First-principles data

strontium tetraborate [Pmn2_1, No. 31], (100) slab, terminated by half a plane of SrO, with B beneath
functional: r²SCAN
Sr surface-atom displacement along the outward normal, referenced to the slab center: -0.02 angstrom
O surface-atom displacement along the outward normal, referenced to the slab center: 0.29 angstrom

Ag6MgSn [P4/mmm, No. 123]
functional: r²SCAN
⟨q_Bader⟩(Mg): 1.56 e
⟨q_Bader⟩(Ag): -0.30 e
⟨q_Bader⟩(Sn): 0.26 e

B2CrO4 [C2/c, No. 15]
functional: r2SCAN+U
energy above the convex hull: 70 meV/atom
mass density: 3.92 g/cm^3

CdS2O7 [P21/c]
functional: r²SCAN
upper limit of the phonon spectrum: 1341 cm^-1
highest LO phonon frequency at Γ: 1341 cm^-1
average phonon wavenumber: 505 cm^-1
Debye temperature from the mean phonon frequency: 970 K
largest frequency gap in the phonon band structure: 217 cm^-1
zero-point energy: 94.0 meV/atom

aluminum phosphate [P2_1, No. 4], positive charge carriers (holes)
functional: r2SCAN+SOC
S (900 K, doping 1e+18 cm⁻³): 823 μV K⁻¹
S (900 K, doping 1e+19 cm⁻³): 625 μV K⁻¹
S (900 K, doping 1e+20 cm⁻³): 427 μV K⁻¹
S (900 K, doping 1e+21 cm⁻³): 230 μV K⁻¹

CuHfPdRh [Pmmm, No. 47]
functional: r²SCAN
modulus of the copper nuclear quadrupole coupling e²Qq/h: 16.0 MHz
maximum copper nuclear quadrupole resonance (NQR) frequency: 8.22 MHz

CaCu5Al7 [Imm2]
functional: r²SCAN
3d-projected electron count per Cu site in the occupied bands: 9.7
normalized first moment of the occupied Cu 3d projected density of states about EF: -3.91 eV
3p-projected electron count per Al site in the occupied bands: 2.5
normalized first moment of the occupied Al 3p projected density of states about EF: -3.92 eV

NbTa2Ti8 [C2/m, No. 12]
functional: r²SCAN
g(EF): 1.25 per eV per atom

FeGaRhTa [F-43m, No. 216]
functional: r²SCAN
shear modulus μ: 80.3 GPa
elastic modulus (E): 214 GPa
Poisson ratio: 0.33
mass density: 12.1 g/cm^3
K: 210 GPa
universal anisotropy: 0.89

AgS4Y6 [Cmcm, No. 63]
functional: r²SCAN
plasma energy: 2.61 eV
Fermi velocity vF (rms): 3.48 ×10⁵ m/s
ρ·λ: 28.0 ×10⁻¹⁶ Ω m²
min. plasma freq.: 1.88 eV
maximum plasma energy ħω_p: 3.06 eV
best-axis ρλ: 20.9 ×10⁻¹⁶ Ω m²

CaScB4 [P6/mmm]
functional: r²SCAN
compression modulus: 157 GPa

FeInS3Zr [Cmcm, No. 63]
functional: r²SCAN
3d-projected local density of states at the Fermi level per eV per iron atom: 0.69
5s-projected local density of states at the Fermi level per eV per indium atom: 0.009
5p-projected local density of states at the Fermi level per eV per indium atom: 0.058
4d-projected local density of states at the Fermi level per eV per zirconium atom: 0.36
3p-projected local density of states at the Fermi level per eV per sulfur atom: 0.048